Simulation summary

Within DFT-PBEsol, Tl₃AsSe₃ (space group R3m) is found to have a volume of the conventional unit cell (hexagonal axes) of 584.6 Å³, a number of atoms in the cell of 21 and a volume per atom of 27.84 Å³.

CoRh₃O₆ (space group R3m) was studied in DFT-r2SCAN, where its volume of the conventional unit cell (hexagonal axes) equals 1308 Å³ and its number of formula units Z equals 12.

Cs₂NbSeCl₅ (space group I4mm) was studied in DFT-HSE06, where its volume of the conventional unit cell equals 606.1 Å³ and its number of atoms in the cell equals 18.

Pd (space group Fm-3m) was studied in DFT-PBE, where its volume of the conventional unit cell (4 atoms) equals 61.30 Å³ and its volume per atom equals 15.33 Å³.

Within r²SCAN+rVV10, PbSe₂ (space group I4/mcm) is found to have a volume of the conventional unit cell of 321.0 Å³, a number of atoms in the cell of 12 and a volume per atom of 26.75 Å³.

KCuHfS₃ (space group Cmcm) was studied in DFT-r2SCAN, where its volume of the conventional unit cell equals 512.2 Å³ and its number of formula units Z equals 4.

RuIrGe₂ (space group Pmc2₁) was studied in DFT-r2SCAN, where its volume of the conventional unit cell (8 atoms) equals 119.1 Å³.

Within DFT-r2SCAN, OsB (space group P6₃/mmc) is found to have a volume of the conventional unit cell (Z = 2) of 41.36 Å³.

Within PBE+D3(BJ), HfTiS₄ (space group P2/m) is found to have a volume of the conventional unit cell (6 atoms) of 118.8 Å³ and a volume per atom of 19.80 Å³.

Within DFT-r2SCAN, Mg₈GaSb₇F₄₀ (space group P1) is found to have a volume of the conventional unit cell (Z = 1) of 757.1 Å³.

AlB2-type HfB₂ was studied in DFT-PBEsol, where its volume of the conventional unit cell equals 29.20 Å³ and its number of formula units Z equals 1.

Within DFT-PBE, CaMgHf2P4 (space group P4/mmm) is found to have a volume of the conventional unit cell (8 atoms) of 155.2 Å³.

Within MS-B86bl, Ni (space group R3̄m) is found to have a volume of the conventional unit cell (hexagonal axes) of 94.99 Å³ and a number of atoms in the cell of 9.

Within SevenNet-0+D3(BJ) (machine-learned potential), Mg2ZnO3 (space group P-3m1) is found to have a volume of the conventional unit cell (Z = 1) of 57.21 Å³ and a volume per atom of 9.534 Å³.

Within r²SCAN+rVV10, MoOICl₃ (space group P1) is found to have a volume of the conventional unit cell (6 atoms) of 150.9 Å³ and a volume per atom of 25.15 Å³.

Within r²SCAN+rVV10, HfPtPdAu (space group I-4m2) is found to have a volume of the conventional unit cell of 130.9 Å³, a number of atoms in the cell of 8 and a volume per atom of 16.36 Å³.

LaLu₃Cr₄C₂Si₄ (space group Amm2) was studied in DFT-r2SCAN, where its volume of the conventional unit cell equals 450.0 Å³ and its number of formula units Z equals 2.

V₃Ag₄ (space group Fmmm) was studied in DFT-r2SCAN (remark: doubtful: the cells may differ in a second way, such as a distortion that only some of them made, so their differences needn't come from the stated change), where its volume of the conventional unit cell (28 atoms) equals 438.0 Å³ and its volume per atom equals 15.64 Å³.

Within DFT-PBE, Cu₄TiSe₄ (space group P4̄2m) is found to have a volume of the conventional unit cell of 189.5 Å³, a number of atoms in the cell of 9 and a volume per atom of 21.06 Å³.

Ba₈MgNi₇F₃₂ (space group P1) was studied in r²SCAN+U, where its volume of the conventional unit cell equals 699.4 Å³, its number of formula units Z equals 1 and its volume per atom equals 14.57 Å³.

Sb2OF8 (space group P2/c) was studied in r²SCAN+rVV10, where its volume of the conventional unit cell (Z = 4) equals 601.5 Å³.

Within DFT-r2SCAN, AlInGa₆As₂Sb₆ (space group Cm) is found to have a volume of the conventional unit cell (32 atoms) of 902.0 Å³.

MgCd₅Y₃Ag₃ (space group Imm2) was studied in DFT-r2SCAN, where its volume of the conventional unit cell equals 519.5 Å³ and its number of atoms in the cell equals 24.

Within r²SCAN+rVV10, Cd₃Se₂S (space group Immm) is found to have a volume of the conventional unit cell (12 atoms) of 260.8 Å³ and a volume per atom of 21.73 Å³.